Q: What does PBEsol+DMFT give for LaNi4Zn (space group Cmmm)?
A: The electronic specific heat coefficient is 15.912 mJ/(mol K²).

Task: estimate the PBEsol+DMFT result for monoclinic Nb2V2CN3 (space group Pm).
Answer: electronic specific heat coefficient 14.488 mJ/(mol K²)

Task: estimate the PBEsol+DMFT result for tetragonal Ni2CrSe4 (space group P-42m).
Answer: electronic specific heat coefficient 29.008 mJ/(mol K²)

Q: What does PBEsol+DMFT give for tetragonal CaCrMnP2 (space group I-4m2)?
A: The electronic specific heat coefficient is 47.290 mJ/(mol K²).

Q: What does PBEsol+DMFT give for hexagonal CrRh2 (0001) (space group P6_3/mmc) (6.4 Å film)?
A: The electronic specific heat coefficient is 6.204 mJ/(mol K²).

Q: What does PBEsol+DMFT give for tetragonal ordered Ba0.25Sr0.75NiSi (space group I4mm)?
A: The electronic specific heat coefficient is 4.224 mJ/(mol K²).

Q: What does PBEsol+DMFT give for orthorhombic Ti5C2N3 (space group Immm)?
A: The electronic specific heat coefficient is 9.57 mJ/(mol K²).

Q: What does PBEsol+DMFT give for V2WMo (space group Fm-3m) (on the lattice of Ta2WMo)?
A: The electronic specific heat coefficient is 12.532 mJ/(mol K²).

Task: estimate the PBEsol+DMFT result for hexagonal Zr2CoAs2 (space group P6_3/mmc).
Answer: electronic specific heat coefficient 20.230 mJ/(mol K²)

Task: estimate the PBEsol+DMFT result for rhombohedral Ti2AlC (space group R-3m).
Answer: electronic specific heat coefficient 3.444 mJ/(mol K²)
Experimentally, Ti2AlC (MAX phase, P63/mmc) has a Sommerfeld coefficient of 4.6 mJ/(mol K²) (low-temperature heat capacity).

Task: estimate the PBEsol+DMFT result for paramontroseite VO2 (+1% uniaxial strain along [001]).
Answer: electronic specific heat coefficient 27.534 mJ/(mol K²)

Task: estimate the PBEsol+DMFT result for monoclinic Nb3S3SeTe2 (space group Cm).
Answer: electronic specific heat coefficient 22.509 mJ/(mol K²)

Q: What does PBEsol+DMFT give for Pt4CoNi (space group P4/nmm)?
A: The electronic specific heat coefficient is 70.32 mJ/(mol K²).

Q: What does PBEsol+DMFT give for monoclinic Ta10CoIr (space group C2/m)?
A: The electronic specific heat coefficient is 25.78 mJ/(mol K²).

Task: estimate the PBEsol+DMFT result for CaRuSn (space group P4/nmm).
Answer: electronic specific heat coefficient 2.406 mJ/(mol K²)

Q: What does PBEsol+DMFT give for V2PtS4Se2 (space group P3m1)?
A: The electronic specific heat coefficient is 46.908 mJ/(mol K²).

Task: estimate the PBEsol+DMFT result for tetragonal Fe2AgAl3 (space group P4/mmm).
Answer: electronic specific heat coefficient 25.164 mJ/(mol K²)

Task: estimate the PBEsol+DMFT result for monoclinic CuWS4 (space group P2/c) (at 6 GPa).
Answer: electronic specific heat coefficient 7.614 mJ/(mol K²)

Q: What does PBEsol+DMFT give for cubic NbS2 (space group Pa-3)?
A: The electronic specific heat coefficient is 12.126 mJ/(mol K²).
Measurements on NbS2 (phase not stated) find a Sommerfeld coefficient of 10.71 mJ/(mol K²).

Task: estimate the PBEsol+DMFT result for tetragonal Ba2IrRhAs2F2 (space group P-4m2).
Answer: electronic specific heat coefficient 10.872 mJ/(mol K²)

Q: What does PBEsol+DMFT give for monoclinic CrSi (space group P2_1/c)?
A: The electronic specific heat coefficient is 4.018 mJ/(mol K²).

Task: estimate the PBEsol+DMFT result for hexagonal Co2Sn3 (0001) (space group P6_3/mmc) (6.3 Å film).
Answer: electronic specific heat coefficient 9.150 mJ/(mol K²)

Task: estimate the PBEsol+DMFT result for rhombohedral TiCo3 (0001) (space group R-3m) (12.3 Å film).
Answer: electronic specific heat coefficient 33.272 mJ/(mol K²)

Task: estimate the PBEsol+DMFT result for tetragonal Co3GaAl2 (space group P4/mmm).
Answer: electronic specific heat coefficient 8.004 mJ/(mol K²)